{"formula": "Cu2FeAlO4", "sg": "P-31m, #162", "xc": "rigid-ion Morse (force field)", "volume [Å³/atom]": 10.4}